rVV10 gives ZrPtS₂Se₂ in Pm (remark: doubtful: the cell and its end members may not have kept one structure) a mixing energy relative to PtSSe and ZrSSe in the P3m1 structure of 66.07 meV atom⁻¹.